Simulation summary

Hf2CoRh [P4/mmm]
functional: DFT-r2SCAN
average Bader charge of Hf: 1.49 e
average Bader charge of Co: -1.11 e
average Bader charge of Rh: -1.87 e

corundum (Al2O3), missing Al atom paired with Y at the Al position (VAl–YAl)
functional: PBE0
remark: Y_Al–v_Al(+1) can rearrange into a lower defect; the host may rearrange around Y_Al–v_Al(+1); Y_Al–v_Al can rearrange into a lower defect
(+/0) level relative to the valence band maximum: 1.39 eV

CuCeNaCl6 [C2/c]
functional: r²SCAN+rVV10
occupation n_5d per Ce atom: 1.7
occupation n_4f per Ce atom: 1.0
centre of gravity of the occupied Ce 4f states with respect to the Fermi energy: -0.91 eV
occupation n_3d per Cu atom: 9.5
centre of gravity of the occupied Cu 3d states with respect to the Fermi energy: -2.22 eV
occupation n_3p per Cl atom: 5.5

MnGdSi [P4/nmm]
functional: DFT-r2SCAN
local magnetic moment on Gd: 7.30 Bohr magnetons
local magnetic moment on Si: -0.06 Bohr magnetons

NiYO3 [R-3c]
functional: r²SCAN+U
net spin moment: 0.20 μB/atom

Ga3Co2Fe [P4/mmm]
functional: DFT (LDA)
atomic volume: 11.3 Å³ per atom

NbTaHf2C4 [R-3m], neutral C self-interstitial (C_i), periodic cell with 32 atoms
functional: DFT-PBEsol
mean density of states in a window of roughly ±0.4 eV centred on EF: 0.268 states/eV per atom

InZnCsTe3 [C2/c], temperature: 300
functional: Boltzmann equation in r²SCAN+rVV10
mean κ_lat at T = 300 K obtained by solving the phonon Boltzmann equation with r2SCAN force constants: 0.36 W/mK
lattice thermal conductivity along the least conductive direction at 300 K (BTE, r2SCAN): 0.26 W/mK
ratio of largest to smallest principal lattice thermal conductivity at 300 K from the phonon Boltzmann equation at the r²SCAN level: 1.63
mean phonon Γ/ω (r2SCAN+vdW, 300 K): 6.7 %
relative coherence contribution to the lattice thermal conductivity at 300 K (dispersion-corrected r2SCAN): 45 %